Computed values

Pd2AgAs in P4/mmm by DFT-r2SCAN -> average Bader charge of Pd -0.11 e, average Bader charge of Ag 0.08 e, average Bader charge of As 0.14 e
Rb2ZnH4 in Pnma by DFT-r2SCAN -> average Bader charge of Rb 0.81 e, average Bader charge of Zn 0.59 e, average Bader charge of H -0.55 e
Pt8 Rh2 Sb1 in No. 12 by DFT-r2SCAN -> average Bader charge of Rh 0.26 e, average Bader charge of Pt -0.20 e, average Bader charge of Sb 1.08 e
C₁₈H₄₈Ge₄Si in No. 146 by r2SCAN+rVV10 -> average Bader charge of Ge 0.80 e, average Bader charge of Si 2.35 e, average Bader charge of C -0.33 e, average Bader charge of H 0.01 e
Cs2 Ge1 Si1 Te4 in No. 70 by r2SCAN+rVV10 -> average Bader charge of Cs 0.79 e, average Bader charge of Ge 0.38 e, average Bader charge of Si 0.86 e, average Bader charge of Te -0.71 e
Al4 Co3 Pt1 in No. 123 by DFT-r2SCAN -> average Bader charge of Co -1.65 e, average Bader charge of Pt -3.10 e, average Bader charge of Al 2.02 e
In1 Pt1 Rh1 Ti1 in No. 119 by DFT-r2SCAN -> average Bader charge of Ti 1.51 e, average Bader charge of Rh -0.78 e, average Bader charge of Pt -1.27 e, average Bader charge of In 0.54 e
C8 Re3 U5 in No. 127 by DFT-r2SCAN -> average Bader charge of U 1.87 e, average Bader charge of Re 0.93 e, average Bader charge of C -1.52 e